r2SCAN shifted to the HSE06 gap run on As₂Na₂OTi₂ [I4/mmm] finished: theoretical absorption onset energy minus bandgap = 0.19 eV, direct absorption onset at α = 10 μm⁻¹ = 0.61 eV, optical absorption coefficient for vertical transitions at a wavelength of 589 nm = 28 per μm, limiting efficiency of a 0.5-micrometre-thick solar cell based on the direct absorption spectrum = 4.7 %
r2SCAN+SOC run on SrAgSF [P4/nmm], holes finished: maximum S²σ/τ at 300 K = 17 ×10¹⁰ W/(m K² s), maximum S²σ/τ at 600 K = 29 ×10¹⁰ W/(m K² s), maximum S²σ/τ at 900 K = 37 ×10¹⁰ W/(m K² s)
DFT-r2SCAN run on silver lanthanum double tungstate [P-1] finished: energy above the convex hull = 33 meV per atom, crystal binding energy relative to isolated atoms = 6.22 eV per atom, density = 7.44 g/cm3, formation enthalpy with spin-orbit coupling = -2.420 eV per atom
DFT-r2SCAN run on La₄PdPtZn₂ [Pmm2], at the lattice parameters of La₄PtNi₂Pd finished: DOS within ~0.2 eV of EF = 0.916 states/eV per atom
DFT-PBEsol run on AlCuSTe [I2₁2₁2₁] finished: lowest zone-centre optic mode frequency (negative when imaginary) = 54.50 cm⁻¹
r2SCAN+rVV10 with HSE06 band edges run on Ga₂S₂Te [Cc], cobalt dopant on a gallium site (Co_Ga), 4a (0, 0.07, 0), allowed μi giving the lowest defect ΔHf finished: charge-state +2 formation energy (EF at the VB maximum) = 1.35 eV, charge-state +1 formation energy (EF at the VB maximum) = 1.07 eV, charge-state 0 formation energy (EF at the VB maximum) = 1.20 eV, charge-state -1 formation energy (EF at the VB maximum) = 1.95 eV, charge-state -2 formation energy (EF at the VB maximum) = 4.27 eV, charge-state -3 formation energy (EF at the VB maximum) = 7.15 eV
DFT-HSE06 run on NbVAl6 [P4/mmm] finished: bulk modulus B = 134 GPa
r2SCAN+SOC run on Ca₂OSc₂Si₂ [I4/mmm] (remark: The undoped crystal's own electrons and holes change the coefficient by 10 μV/K or more up to 10²⁰ per cm³ at 300 K, up to 10²⁰ at 600 K and up to 10²¹ at 900 K, and the second set's often at heavier doping and lower temperature too. Those values, of which some even have their sign reversed, hang on the overlap, and on giving electrons and holes the same relaxation time. r2SCAN can close a real gap) finished: undoped a-axis Seebeck coefficient at 300 K = -40 uV/K, undoped a-axis Seebeck coefficient at 600 K = -41 uV/K, undoped a-axis Seebeck coefficient at 900 K = -30 uV/K, intrinsic Seebeck coefficient along the c axis at 300 K = 42 uV/K, intrinsic Seebeck coefficient along the c axis at 600 K = 69 uV/K, intrinsic Seebeck coefficient along the c axis at 900 K = 81 uV/K
DFT-r2SCAN run on Ba₃Ga₂Ni₄ [C2/m] finished: ΔEf = -0.21 eV per atom
DFT-r2SCAN run on Li₃O₃Sc [P-31m] finished: shear modulus = 78 GPa, E-modulus = 189 GPa
DFT-r2SCAN run on Ca₁₂InZn₅(101) [Immm], outermost layer In, subsurface Zn finished: work function φ = 3.40 eV
DFT-r2SCAN run on NaBa3OsO6 [R-3c] finished: AFM–PM transition temperature TN = 63 K, mean-field critical temperature = 88 K, Weiss temperature = -90 K, spin-wave bandwidth = 15 meV, maximum spin wave speed c_max = 11 km/s, slowest magnon speed = 6.5 km/s